compound, symmetry, functional, remark, result
hexagonal Ta2RuAl3, P6_3/mmc, DFT (PBEsol), -, conventional cell volume (Z = 2) 181.9 Å³
HfCuGa2, Cmcm, r2SCAN+SOC, -, volume of the unit cell 250.0 Å³; number of atoms in the cell 16; volume per atom 15.62 Å³
trigonal MnNi3Ga2, P-3m1, hybrid DFT (HSE06), doubtful, cell volume V (6 atoms) 74.35 Å³; volume per atom 12.39 Å³
tetragonal NaPd4P2, P4/nmm, r2SCAN+rVV10, -, cell volume V (14 atoms) 216.6 Å³
monoclinic Fe7Co, P2/m, MACE-MPA-0 (machine-learned potential), -, unit cell volume 94.65 Å³; number of atoms in the cell 8
Y3Te2Se, P-3m1, AM05, -, unit cell volume (Z = 1) 158.6 Å³; volume per atom 26.44 Å³
orthorhombic Y2WO6, P2_12_12_1, DFT (r2SCAN), -, unit cell volume (36 atoms) 468.0 Å³; volume per atom 13.00 Å³
SrTiF6, R-3m, PET-MAD-S 1.6 (machine-learned potential), -, conventional cell volume (hexagonal axes) 309.3 Å³; number of formula units Z 3